Simulation summary

Compound & Symmetry & System & Functional & Remark & Result \\
\hline
(100)-oriented Cu$_{2}$Zn$_{3}$ surface & No. 43 & 8.7 Å thin film & DFT-r2SCAN & - & mean NN distance 2.476 Å; slab thickness between the outermost nuclei 7.090 Å; shortest nearest-neighbor distance 2.464 Å \\
melt-quenched amorphous Ta-Bi-O (cation ratio Ta:Bi = 57:43) & - & - & r²SCAN+rVV10 & a learned potential made the glass; this method failed its lab check; its conductivities tend to be low & Allen-Feldman thermal conductivity at 600 K 0.719 W m-1 K-1 \\
CdSn & No. 221 & fixed InSn cell & HSE03 & - & calculated band gap E$_{g}$ 0.00 eV \\
Na$_{3}$NpO$_{4}$(OH)$_{2}$·6H$_{2}$O & No. 15 & - & r²SCAN+rVV10 & - & O–H nearest-neighbor distance 0.97 Å; Np–O nearest-neighbor distance 1.89 Å; Na–O nearest-neighbor distance 2.32 Å \\
LuF$_{3}$ & No. 221 & - & r²SCAN shifted to the HSE06 gap & - & direct-transition absorption onset at α = 10 × 10⁴ cm⁻¹ 10.63 eV; optical absorption coefficient for vertical transitions at a wavelength of 589 nm 0.00 per μm; ideal solar cell efficiency for a 0.5 μm thick absorber with direct absorption only 0.0 % \\
Cu$_{3}$O$_{2}$(SeO$_{4}$) & No. 36 & - & DFT-HSE06 & - & calculated band gap in one spin channel 2.28 eV \\
Pt$_{3}$In$_{2}$ & No. 194 & substitutional Ag on the Pt site, 1 out of 24 & HISS & - & average DOS within approximately ±0.4 eV of the Fermi level 0.165 states/eV per atom \\
CsCeCuS$_{3}$ & No. 63 & - & r²SCAN+rVV10 & - & square root of the per-axis mean-square displacement (MSD) of Cs at 298 K 0.135 Å; square root of the per-axis mean-square displacement (MSD) of Ce at 298 K 0.087 Å; square root of the per-axis mean-square displacement (MSD) of Cu at 298 K 0.116 Å; square root of the per-axis mean-square displacement (MSD) of S at 298 K 0.099 Å \\
Li$_{4}$S$_{3}$OH$_{4}$ & No. 6 & - & DFT-PBEsol & - & mean clamped-ion dielectric constant 3.272; long-wavelength index of refraction (isotropic average) 1.809 \\
BiFeOTe$_{2}$ & No. 1 & - & DFT-r2SCAN & has imaginary modes & maximum imaginary frequency in the phonon spectrum (given as negative) -52 cm⁻¹ \\
monolayer PtTe$_{2}$ stacked on monolayer HfNI & - & - & r²SCAN+rVV10 & - & interlayer binding energy per unit area 14.4 meV/Å^2; separation between the two sheets 3.86 Å; dipole-induced potential step at the interface 0.136 eV \\
Sr3Au4Sn4 & Immm & - & DFT-r2SCAN & - & ε″ (interband, 3 eV) 8.2; ε″ (interband, 5 eV) 5.6 \\
(001)-oriented α-MnSO$_{4}$ surface & - & terminated by a half-occupied layer of Mn over O, from the bulk band edges & r²SCAN+U & - & conduction band minimum below the vacuum level 1.04 eV \\
La$_{2}$MgO$_{2}$Se$_{2}$ & No. 115 & - & DFT-r2SCAN & - & mean vibrational wavenumber of the La sublattice 137 cm⁻¹; mean vibrational wavenumber of the Mg sublattice 238 cm⁻¹; mean vibrational wavenumber of the O sublattice 378 cm⁻¹; mean vibrational wavenumber of the Se sublattice 120 cm⁻¹ \\
Cd5TeS4 & I-4m2 & Te vacancy, in the growth that favours it most & r²SCAN+rVV10 with HSE06 band edges & - & defect formation energy at the valence band maximum (q = +2) -0.10 eV; defect formation energy at the valence band maximum (q = +1) 0.69 eV; defect formation energy at the valence band maximum (q = 0) 1.13 eV \\
MgNH & P6/m & Mn on Mg's site, site 6j at 0.07 0.43 0 & r²SCAN with HSE06 band edges & - & (+2/+1) charge transition level below the CBM 3.00 eV; (+1/0) charge transition level above the VBM 1.48 eV; (+1/0) charge transition level below the CBM 2.03 eV \\
AgInTiS$_{3}$ & No. 63 & - & DFT-r2SCAN & - & E$_{hull}$ 97 meV per atom; atomization energy per atom 4.04 eV atom⁻¹; mass per unit volume 4.70 g/cm^3 \\
melt-quenched amorphous Si$_{22.8}$Al$_{9.4}$Zr$_{7.1}$O$_{34.6}$N$_{26.1}$ & - & - & r²SCAN+rVV10 & a learned potential made the glass & mass density ρ$_{m}$ 3.388 g/cm^3; Young's modulus 155.883 GPa; average coordination number of the cations 4.393; bond length averaged over all bonds 1.838 Å; formation energy -2.254 eV atom⁻¹ \\
LaRhAl$_{2}$ & No. 63 & - & DFT-r2SCAN & - & ε″ (interband, 0.5 eV) 58; ε″ (interband, 0.75 eV) 36; ε″ (interband, 1 eV) 30; ε″ (interband, 1.25 eV) 25; ε″ (interband, 1.5 eV) 24; ε″ (interband, 2 eV) 17 \\
FeRh2Cd & P4/mmm & - & DFT-r2SCAN & - & largest atom-resolved magnetic moment 3.42 μB; saturation magnetisation μ_0M_s 0.91 T; absolute spin polarisation at the Fermi level 26 %; energetic preference for ferromagnetism over the lowest-lying alternative ordering 85 meV per magnetic atom \\
Cd4Te3S & Pmm2 & S on Cd's site, site 1a at 0 0 0, in the growth that favours it most & r²SCAN+rVV10 with HSE06 band edges & further charges may be stable & ΔH$_{f}$ (E$_{F}$ = E$_{VBM}$ + E$_{g}$/2) 2.32 eV \\
RbTi$_{4}$O$_{8}$ & No. 8 & - & r²SCAN+U & - & net magnetic moment μ 0.00 μ_B/atom \\
Tl$_{3}$Ge$_{2}$Cl$_{7}$ & No. 139 & - & r²SCAN+rVV10 & - & ab-plane effective electron mass 0.20 mₑ \\
bixbyite In$_{2}$O$_{3}$ & No. 206 & substitutional Zn on the In site & PBE0 & - & (0/-1) charge transition level above the VBM 1.18 eV \\